Calculated properties

According to vdW-DF-cx, monoclinic Sc$_{2}$TaBC (C2) (remark: doubtful: it includes the strain energy of another functional's geometry) has an energy of mixing from Sc2TaC2 and Sc2TaB2 in the C2/c structure of -5.159 meV/atom.